First-principles data

Compound, Symmetry, Functional, Remark, Phonon contribution to the basal-plane electrical resistivity at 300 K [μΩ cm], Phonon-limited resistivity along the c axis at 300 K [μΩ cm], e-ph coupling constant, Mean free path of electrons at 300 K [nm]
TaZr3Mo3Al, R3, GGA-PBEsol, doubtful, 120.1, 153.5, 0.934, 1.315
MgTaIr2, I4/mmm, r2SCAN meta-GGA, -, 85.58, 5.365, 0.256, 18.44
MoRuAl, I4mm, r2SCAN meta-GGA, -, 13.42, 20.18, 0.365, 9.985
Ag3Pt, I4/mmm, r2SCAN meta-GGA, -, 2.568, 2.599, 0.104, 47.14